Simulation summary

[HSE06 with spin–orbit coupling] tetragonal InLiO2, holes: Seebeck coefficient S at T = 900 K and doping concentration 1e+18 cm⁻³ = 810 uV/K, Seebeck coefficient S at T = 900 K and doping concentration 1e+19 cm⁻³ = 612 uV/K, Seebeck coefficient S at T = 900 K and doping concentration 1e+20 cm⁻³ = 415 uV/K, Seebeck coefficient S at T = 900 K and doping concentration 1e+21 cm⁻³ = 228 uV/K
[r²SCAN with spin–orbit coupling] PtAs2 [Pa-3, cubic], electron carriers (remark: The undoped crystal's own electrons and holes change the coefficient by 10 μV/K or more up to 10¹⁸ per cm³ at 600 K and up to 10¹⁹ at 900 K, and the second set's often at heavier doping and lower temperature too. Those values hang on the gap, and on giving electrons and holes the same relaxation time. r2SCAN usually makes a gap too narrow. HSE06 gives these bands a gap of 0.64 eV): Seebeck coefficient S at T = 900 K and doping concentration 1e+18 cm⁻³ = -19 uV/K, Seebeck coefficient S at T = 900 K and doping concentration 1e+19 cm⁻³ = -159 uV/K, Seebeck coefficient S at T = 900 K and doping concentration 1e+20 cm⁻³ = -186 uV/K, Seebeck coefficient S at T = 900 K and doping concentration 1e+21 cm⁻³ = -107 uV/K
[HSE06 with spin–orbit coupling] SnLi2S3 [C2/c, monoclinic], electron carriers: Seebeck coefficient S at T = 900 K and doping concentration 1e+18 cm⁻³ = -692 uV/K, Seebeck coefficient S at T = 900 K and doping concentration 1e+19 cm⁻³ = -495 uV/K, Seebeck coefficient S at T = 900 K and doping concentration 1e+20 cm⁻³ = -300 uV/K, Seebeck coefficient S at T = 900 K and doping concentration 1e+21 cm⁻³ = -122 uV/K
[HSE06 with spin–orbit coupling] Sc3O7P [R3m, rhombohedral], electron carriers: Seebeck coefficient S at T = 900 K and doping concentration 1e+18 cm⁻³ = -814 uV/K, Seebeck coefficient S at T = 900 K and doping concentration 1e+19 cm⁻³ = -615 uV/K, Seebeck coefficient S at T = 900 K and doping concentration 1e+20 cm⁻³ = -416 uV/K, Seebeck coefficient S at T = 900 K and doping concentration 1e+21 cm⁻³ = -214 uV/K
[HSE06 with spin–orbit coupling] InSr3P3 [Pnma, orthorhombic], holes: Seebeck coefficient S at T = 900 K and doping concentration 1e+18 cm⁻³ = 658 uV/K, Seebeck coefficient S at T = 900 K and doping concentration 1e+19 cm⁻³ = 462 uV/K, Seebeck coefficient S at T = 900 K and doping concentration 1e+20 cm⁻³ = 272 uV/K, Seebeck coefficient S at T = 900 K and doping concentration 1e+21 cm⁻³ = 128 uV/K
[HSE06 with spin–orbit coupling] TiNa2F6 [P321, trigonal], electron carriers (remark: The electrons are so heavy that they may hop rather than move in bands, which the calculation assumes): Seebeck coefficient S at T = 900 K and doping concentration 1e+18 cm⁻³ = -889 uV/K, Seebeck coefficient S at T = 900 K and doping concentration 1e+19 cm⁻³ = -690 uV/K, Seebeck coefficient S at T = 900 K and doping concentration 1e+20 cm⁻³ = -492 uV/K, Seebeck coefficient S at T = 900 K and doping concentration 1e+21 cm⁻³ = -293 uV/K
[HSE06 with spin–orbit coupling] Ca2TeO5 [C2/c, monoclinic], electron carriers: Seebeck coefficient S at T = 900 K and doping concentration 1e+18 cm⁻³ = -560 uV/K, Seebeck coefficient S at T = 900 K and doping concentration 1e+19 cm⁻³ = -363 uV/K, Seebeck coefficient S at T = 900 K and doping concentration 1e+20 cm⁻³ = -178 uV/K, Seebeck coefficient S at T = 900 K and doping concentration 1e+21 cm⁻³ = -54 uV/K
[r²SCAN with spin–orbit coupling] GaYBa2Te5 [Cmc21, orthorhombic], holes (remark: The undoped crystal's own electrons and holes change the coefficient by 10 μV/K or more up to 10¹⁸ per cm³ at 600 K and up to 10¹⁹ at 900 K, and the second set's often at heavier doping and lower temperature too. Those values, of which some even have their sign reversed, hang on the gap, and on giving electrons and holes the same relaxation time. r2SCAN usually makes a gap too narrow. HSE06 gives these bands a gap of 0.82 eV): Seebeck coefficient S at T = 900 K and doping concentration 1e+18 cm⁻³ = -97 uV/K, Seebeck coefficient S at T = 900 K and doping concentration 1e+19 cm⁻³ = 298 uV/K, Seebeck coefficient S at T = 900 K and doping concentration 1e+20 cm⁻³ = 224 uV/K, Seebeck coefficient S at T = 900 K and doping concentration 1e+21 cm⁻³ = 73 uV/K
[r²SCAN with spin–orbit coupling] PbSbO2Cl [Cmcm, orthorhombic], electron carriers: Seebeck coefficient S at T = 900 K and doping concentration 1e+18 cm⁻³ = -513 uV/K, Seebeck coefficient S at T = 900 K and doping concentration 1e+19 cm⁻³ = -317 uV/K, Seebeck coefficient S at T = 900 K and doping concentration 1e+20 cm⁻³ = -143 uV/K
[r²SCAN with spin–orbit coupling] Al2C3N6 [R-3c, rhombohedral], electron carriers: Seebeck coefficient S at T = 900 K and doping concentration 1e+18 cm⁻³ = -650 uV/K, Seebeck coefficient S at T = 900 K and doping concentration 1e+19 cm⁻³ = -453 uV/K, Seebeck coefficient S at T = 900 K and doping concentration 1e+20 cm⁻³ = -261 uV/K, Seebeck coefficient S at T = 900 K and doping concentration 1e+21 cm⁻³ = -110 uV/K
[HSE06 with spin–orbit coupling] tetragonal Ti3Bi4O12, electron carriers: Seebeck coefficient S at T = 900 K and doping concentration 1e+18 cm⁻³ = -566 uV/K, Seebeck coefficient S at T = 900 K and doping concentration 1e+19 cm⁻³ = -369 uV/K, Seebeck coefficient S at T = 900 K and doping concentration 1e+20 cm⁻³ = -189 uV/K, Seebeck coefficient S at T = 900 K and doping concentration 1e+21 cm⁻³ = -89 uV/K
[HSE06 with spin–orbit coupling] V2Bi4O11 [Cm, monoclinic], electron carriers: Seebeck coefficient S at T = 900 K and doping concentration 1e+18 cm⁻³ = -722 uV/K, Seebeck coefficient S at T = 900 K and doping concentration 1e+19 cm⁻³ = -524 uV/K, Seebeck coefficient S at T = 900 K and doping concentration 1e+20 cm⁻³ = -327 uV/K, Seebeck coefficient S at T = 900 K and doping concentration 1e+21 cm⁻³ = -144 uV/K